Computed values

Formula	Space group	Theory	Magnetic moment per formula unit [μB]
Ni2Sc	No. 227	r2SCAN+D3	0.00